Calculated properties

tetragonal DyIr₂Si₂ [P4/nmm] / DFT (r2SCAN) / 5d-projected local density of states at the Fermi level per eV per dysprosium atom 0.62 / 5d-projected local density of states at the Fermi level per eV per iridium atom 0.35 / 3p-projected local density of states at the Fermi level per eV per silicon atom 0.30
Y3Au5 [P-62m] / DFT (r2SCAN) / 4d-projected local density of states at the Fermi level per eV per yttrium atom 0.77 / 5d-projected local density of states at the Fermi level per eV per gold atom 0.056
hexagonal LaSn₃V [P6₃/mmc] / DFT (r2SCAN) / 5d-projected local density of states at the Fermi level per eV per lanthanum atom 0.039 / 4f-projected local density of states at the Fermi level per eV per lanthanum atom 0.016 / 3d-projected local density of states at the Fermi level per eV per vanadium atom 0.15 / 5s-projected local density of states at the Fermi level per eV per tin atom 0.001 / 5p-projected local density of states at the Fermi level per eV per tin atom 0.034
monoclinic Ba₄I₂SiTe [P2/m] / r2SCAN+rVV10 / 5d-projected local density of states at the Fermi level per eV per barium atom 0.044 / 3p-projected local density of states at the Fermi level per eV per silicon atom 0.20 / 5s-projected local density of states at the Fermi level per eV per tellurium atom 0.00 / 5p-projected local density of states at the Fermi level per eV per tellurium atom 0.00 / 5p-projected local density of states at the Fermi level per eV per iodine atom 0.002
rhombohedral Au₃InSn₃ [R-3] / DFT (r2SCAN) / 5d-projected local density of states at the Fermi level per eV per gold atom 0.089 / 5s-projected local density of states at the Fermi level per eV per indium atom 0.18 / 5p-projected local density of states at the Fermi level per eV per indium atom 0.29 / 5s-projected local density of states at the Fermi level per eV per tin atom 0.077 / 5p-projected local density of states at the Fermi level per eV per tin atom 0.44
TiFe2Ir [P4/mmm] / DFT (r2SCAN) / 3d-projected local density of states at the Fermi level per eV per titanium atom 0.31 / 3d-projected local density of states at the Fermi level per eV per iron atom 0.46 / 5d-projected local density of states at the Fermi level per eV per iridium atom 0.20
tetragonal BaO₆PuTi₂ [P4/mmm] / r2SCAN+U / 5d-projected local density of states at the Fermi level per eV per barium atom 0.035 / 6d-projected local density of states at the Fermi level per eV per plutonium atom 0.043 / 5f-projected local density of states at the Fermi level per eV per plutonium atom 1.47 / 3d-projected local density of states at the Fermi level per eV per titanium atom 0.81 / 2p-projected local density of states at the Fermi level per eV per oxygen atom 0.026
orthorhombic Ag₇Sr₂ [Cmcm] / DFT (r2SCAN) / 4d-projected local density of states at the Fermi level per eV per strontium atom 0.57 / 4d-projected local density of states at the Fermi level per eV per silver atom 0.036
monoclinic Au₅Cs₅Rb₂ [C2/m] / DFT (r2SCAN) / 5d-projected local density of states at the Fermi level per eV per gold atom 0.007
Zr2NiCu3Al2 [P3m1] / DFT (r2SCAN) / 4d-projected local density of states at the Fermi level per eV per zirconium atom 0.65 / 3d-projected local density of states at the Fermi level per eV per nickel atom 0.36 / 3d-projected local density of states at the Fermi level per eV per copper atom 0.10 / 3p-projected local density of states at the Fermi level per eV per aluminum atom 0.28
orthorhombic GaNiSrZn₂ [Imm2] / DFT (r2SCAN) / 4d-projected local density of states at the Fermi level per eV per strontium atom 0.42 / 3d-projected local density of states at the Fermi level per eV per nickel atom 0.63 / 3d-projected local density of states at the Fermi level per eV per zinc atom 0.010 / 4s-projected local density of states at the Fermi level per eV per gallium atom 0.052 / 4p-projected local density of states at the Fermi level per eV per gallium atom 0.55
rhombohedral B₂Ba₃PtRh₆ [R-3m] / DFT (r2SCAN) / 5d-projected local density of states at the Fermi level per eV per barium atom 0.22 / 4d-projected local density of states at the Fermi level per eV per rhodium atom 0.58 / 5d-projected local density of states at the Fermi level per eV per platinum atom 0.31 / 2p-projected local density of states at the Fermi level per eV per boron atom 0.19
orthorhombic DyPt₂Si [Pnma] / DFT (r2SCAN) / 5d-projected local density of states at the Fermi level per eV per dysprosium atom 0.47 / 5d-projected local density of states at the Fermi level per eV per platinum atom 0.16 / 3p-projected local density of states at the Fermi level per eV per silicon atom 0.27
hexagonal CrGa₂Sc₆ [P-62m] / DFT (r2SCAN) / 3d-projected local density of states at the Fermi level per eV per scandium atom 0.68 / 3d-projected local density of states at the Fermi level per eV per chromium atom 0.49 / 4s-projected local density of states at the Fermi level per eV per gallium atom 0.018 / 4p-projected local density of states at the Fermi level per eV per gallium atom 0.27
tetragonal Ca₁₂MgSr₃ [P4/mmm] / DFT (r2SCAN) / 4d-projected local density of states at the Fermi level per eV per strontium atom 1.30 / 3d-projected local density of states at the Fermi level per eV per calcium atom 0.85
Ti2V3Cr [R-3m] / DFT (r2SCAN) / 3d-projected local density of states at the Fermi level per eV per titanium atom 1.87 / 3d-projected local density of states at the Fermi level per eV per vanadium atom 1.23 / 3d-projected local density of states at the Fermi level per eV per chromium atom 0.53
triclinic Cu₁₃Ge₂ [P-1] / DFT (r2SCAN) / 3d-projected local density of states at the Fermi level per eV per copper atom 0.088 / 4s-projected local density of states at the Fermi level per eV per germanium atom 0.085 / 4p-projected local density of states at the Fermi level per eV per germanium atom 0.37
In2Ga6Al [Cmmm] / DFT (r2SCAN) / 5s-projected local density of states at the Fermi level per eV per indium atom 0.15 / 5p-projected local density of states at the Fermi level per eV per indium atom 0.19 / 4s-projected local density of states at the Fermi level per eV per gallium atom 0.092 / 4p-projected local density of states at the Fermi level per eV per gallium atom 0.31 / 3p-projected local density of states at the Fermi level per eV per aluminum atom 0.19
hexagonal HfRe₂ [P6₃/mmc] / DFT (r2SCAN) / 5d-projected local density of states at the Fermi level per eV per hafnium atom 0.48 / 5d-projected local density of states at the Fermi level per eV per rhenium atom 0.68
orthorhombic GeNNi₂Sr₂ [Immm] / DFT (r2SCAN) / 4d-projected local density of states at the Fermi level per eV per strontium atom 0.25 / 3d-projected local density of states at the Fermi level per eV per nickel atom 0.71 / 4s-projected local density of states at the Fermi level per eV per germanium atom 0.030 / 4p-projected local density of states at the Fermi level per eV per germanium atom 0.39 / 2p-projected local density of states at the Fermi level per eV per nitrogen atom 0.47
Mg2Co12P7 [P-6] / DFT (r2SCAN) / 3d-projected local density of states at the Fermi level per eV per cobalt atom 0.58 / 3p-projected local density of states at the Fermi level per eV per phosphorus atom 0.17
triclinic Cu₇PdZn₄ [P-1] / DFT (r2SCAN) / 4d-projected local density of states at the Fermi level per eV per palladium atom 0.21 / 3d-projected local density of states at the Fermi level per eV per copper atom 0.088 / 3d-projected local density of states at the Fermi level per eV per zinc atom 0.007
rhombohedral CoLa₆Pt₂Rh [R3] / DFT (r2SCAN) / 5d-projected local density of states at the Fermi level per eV per lanthanum atom 0.83 / 4f-projected local density of states at the Fermi level per eV per lanthanum atom 0.091 / 3d-projected local density of states at the Fermi level per eV per cobalt atom 0.42 / 4d-projected local density of states at the Fermi level per eV per rhodium atom 0.18 / 5d-projected local density of states at the Fermi level per eV per platinum atom 0.11
orthorhombic Al₆CaY [Pmm2] / DFT (r2SCAN) / 3d-projected local density of states at the Fermi level per eV per calcium atom 0.32 / 4d-projected local density of states at the Fermi level per eV per yttrium atom 0.79 / 3p-projected local density of states at the Fermi level per eV per aluminum atom 0.27